Simulation summary

| Crystal | Symmetry | System | Theory | Remark | Result |
|---|---|---|---|---|---|
| Ca3Al2N4 | Pnnm | - | DFT-HSE06 | - | computed E<sub>g</sub>^dir 3.03 eV; computed band gap with SOC 2.85 eV |
| gamma-Ca<sub>2</sub>SiO<sub>4</sub> | Pnma, no. 62 | - | DFT-r2SCAN | - | electron Fröhlich parameter α<sub>e</sub> 2.50; electron polaron binding energy 174 meV; polaron mass for electrons 0.97 m0; Fröhlich polaron coupling constant for holes 7.60; effective LO phonon energy ħω_LO 67 meV |
| stibiocolumbite (NbSbO<sub>4</sub>) | - | Te<sub>Sb</sub> center | r2SCAN with HSE06 band edges | - | E(+/-) - E<sub>VBM</sub> 2.67 eV; E<sub>CBM</sub> - E(+/-) 1.06 eV |
| TiVO<sub>4</sub> | C2/m, no. 12 | (110) surface plane, terminated by O over O and V | r2SCAN+U | - | V magnetic moment (topmost sites, within atomic spheres) 0.74 Bohr magnetons |
| RbErO<sub>2</sub>(0001)/MoSe<sub>2</sub>(0001) stack | - | - | r2SCAN+rVV10 | - | work of separation per unit area 0.328 J m-2; d<sub>min</sub> (film–substrate) 3.73 angstrom; interface dipole potential step ΔV -2.92 eV |
| ZnAlON | Pmc2<sub>1</sub>, no. 26 | N<sub>O</sub> center | DFT-HSE06 | - | E(0/-) - E<sub>VBM</sub> 0.88 eV; E<sub>CBM</sub> - E(0/-) 2.57 eV |
| VW<sub>3</sub>S<sub>7</sub>Te | P3m1, no. 156 | - | r2SCAN+D3(BJ) | - | near-Fermi-level density of states (DOS, window half-width ≈ 0.4 eV) 0.124 states/eV per atom; spin polarization around the Fermi energy -39.10 %; isotropic shear modulus μ (Hill approximation) 40.23 GPa; E<sub>Hill</sub> 97.77 GPa; elastic stiffness coefficient c<sub>11</sub> 225.0 GPa; elastic stiffness coefficient c<sub>12</sub> 50.38 GPa |
| La<sub>3</sub>Pt<sub>2</sub> | R-3, no. 148 | - | DFT-r2SCAN | - | average QTAIM charge of La 1.25 e; average QTAIM charge of Pt -1.87 e |
| Y3Pd3Cu2 | Cmcm | - | DFT-r2SCAN | - | EFG V<sub>zz</sub> (Cu) 4.69 ×10²¹ V/m²; asymmetry parameter η of the Cu EFG tensor 0.62; magnitude of the Cu quadrupole coupling constant 25.0 MHz; highest zero-field quadrupole resonance frequency of the Cu nuclei 13.3 MHz |
| wolframite-type FeVO<sub>4</sub> | - | - | DFT-r2SCAN | - | site-averaged Fe spin moment (incl. induced contributions) 4.91 Bohr magnetons |
| SrScIn | P4/nmm, no. 129 | - | PET-OMAD-S (machine-learned potential) | - | isotropic shear modulus μ (Hill approximation) 17.72 GPa; E<sub>Hill</sub> 45.24 GPa; elastic stiffness coefficient c<sub>11</sub> 62.92 GPa; elastic stiffness coefficient c<sub>12</sub> 9.39 GPa; elastic stiffness coefficient c<sub>13</sub> 27.22 GPa; elastic stiffness coefficient c<sub>33</sub> 50.24 GPa |
| LaSc5Sb6 | C2/m | - | r2SCAN+rVV10 | - | L* 72; CIELAB a* 0.00; CIELAB b* 0.00; CIELAB chroma C* 0.00 |
| Cs2ZnHfS4 | Fddd | - | r2SCAN+rVV10 | - | Cs 5p PDOS per atom integrated over occupied states 6.0; centre of gravity of the occupied Cs 5p states with respect to the top of the valence band -7.39 eV; Zn 3d PDOS per atom integrated over occupied states 10; centre of gravity of the occupied Zn 3d states with respect to the top of the valence band -5.81 eV; Hf 5d PDOS per atom integrated over occupied states 2.9; S 3p PDOS per atom integrated over occupied states 4.9 |
| LiCuAl<sub>2</sub>S<sub>4</sub> | P-4m2, no. 115 | - | DFT-HSE06 | - | total magnetic moment per atom 0.0 μB/atom |
| Pt<sub>2</sub>IrSe<sub>6</sub> | C2/m, no. 12 | - | r2SCAN+rVV10 | - | Ir–Se nearest-neighbor distance 2.48 angstrom; Pt–Se nearest-neighbor distance 2.50 angstrom |
| Mg<sub>2</sub>ZrRh<sub>3</sub> | P4/mmm, no. 123 | - | DFT-r2SCAN | - | C<sub>abs</sub>/V of a small sphere in water (400–700 nm) 19 μm²/μm³; C<sub>abs</sub>/V of a small sphere in water (700–1350 nm) 5.7 μm²/μm³ |
| DyHoO2Te | P21/m | - | DFT-r2SCAN | - | average QTAIM charge of Dy 2.08 e; average QTAIM charge of Ho 2.08 e; average QTAIM charge of O -1.41 e; average QTAIM charge of Te -1.33 e |
| CaCrF<sub>5</sub> | C2/c, no. 15 | - | r2SCAN+U | - | maximum local magnetic moment 2.37 Bohr magnetons; magnetic polarization J 0.00 T; E(lowest non-FM order) − E(FM) -2 meV per magnetic atom |
| BiSnF<sub>7</sub> | P2<sub>1</sub>/c, no. 14 | - | DFT-HSE06 | - | computed E<sub>g</sub>^dir 5.48 eV; computed band gap with SOC 5.01 eV; computed minimum direct band gap with spin-orbit coupling 5.01 eV |
| Ba<sub>3</sub>Ta<sub>4</sub>ReO<sub>15</sub> | P4/mbm, no. 127 | (111) surface plane | DFT-r2SCAN | - | surface energy 1.1 J m-2 |
| YSc<sub>3</sub>S<sub>6</sub> | P2<sub>1</sub>/m, no. 11 | - | DFT-r2SCAN | - | effective electron mass in the b direction 0.49 m0; electron effective mass in a direction tilted 13 degrees from the perpendicular to the ab plane 1.3 m0; electron mass 13° off the a-axis 1.9 m0 |
| Fr2NaCeF6 | Fm-3m | - | DFT-HSE06 | - | size of the largest magnetic moment inside any cerium atomic sphere 0.93 Bohr magnetons |
| RbFe<sub>2</sub>Te<sub>3</sub> | Cmcm, no. 63 | - | r2SCAN+rVV10 shifted to the HSE06 gap | - | real part of the refractive index for E ∥ a at 589 nm 3.84; refractive index n along [010] at λ = 589 nm 3.41; refractive index n<sub>c</sub> at 589 nm 3.54 |
| La2BeSb4 | P-4m2 | - | r2SCAN+rVV10 | - | reflectance at a wavelength of 450 nm 42 %; reflectance at a wavelength of 550 nm 43 %; reflectance at a wavelength of 633 nm 44 %; reflectance at a wavelength of 650 nm 43 % |
| MgBeSi<sub>2</sub>As<sub>4</sub> | I-4, no. 82 | at 300 K | DFT-r2SCAN | - | median MFP of heat-carrying phonons 200 nm; median group velocity of heat-carrying phonons 2.8 km s⁻¹; median phonon scattering time for heat-carrying modes 61 ps |
| O<sub>66.67</sub>Hf<sub>33.33</sub> glass | - | Sc<sub>Hf</sub> center | DFT-HSE06 | this method failed its lab check; a learned potential made the glass | σ[ε(0/-1)] over sites, level referenced to the VBM 0.20 eV |
| Bi<sub>2</sub>MgF<sub>12</sub> | P-1, no. 2 | - | r2SCAN+rVV10 and r2SCAN | - | electron Fröhlich parameter α<sub>e</sub> 4.19; electron polaron binding energy 184 meV; polaron mass for electrons 2.6 m0; Fröhlich polaron coupling constant for holes 13.7; effective LO phonon energy ħω_LO 41 meV |
| Co<sub>2</sub>Ag<sub>3</sub>Ru<sub>3</sub> | Amm2, no. 38 | - | DFT-PBEsol | - | theoretical density 11.21 g/cc; average nearest-neighbor distance ⟨d<sub>NN</sub>⟩ 2.542 angstrom; unit cell dimension a 2.644 angstrom; b lattice parameter 10.86 angstrom; unit cell dimension c 7.682 angstrom; mean bond length between the Ru site and its 11 nearest neighbours 2.666 angstrom |
| In<sub>2</sub>Ga<sub>4</sub>O<sub>9</sub> | P6<sub>3</sub>/mcm, no. 193 | - | DFT-r2SCAN | - | volume per atom 11 Å³/atom |
| C<sub>8</sub>H<sub>9</sub>NO<sub>3</sub> | P-1, no. 2 | - | r2SCAN+rVV10 | - | EFG V<sub>zz</sub> (N) -7.15 ×10²¹ V/m²; asymmetry parameter η of the N EFG tensor 0.42; magnitude of the N quadrupole coupling constant 3.53 MHz; highest zero-field quadrupole resonance frequency of the N nuclei 3.02 MHz |
| Nb<sub>3</sub>B<sub>2</sub>(110)/YScO<sub>3</sub>(100) stack | - | - | r2SCAN+rVV10 | this method failed a lab check: work of separation | work of separation per unit area 2.10 J m-2 |
| As<sub>38</sub>Te<sub>62</sub> glass (at.%) | - | - | r2SCAN+rVV10 | a learned potential made the glass | mass per unit volume 5.45 g/cc |